Crystal & Symmetry & Functional & Unit cell volume (hexagonal axes, Z = 3) [Å³] \\
\hline
Sc$_{5}$Ta$_{3}$N$_{6}$ & R-3m & r²SCAN & 515.3 \\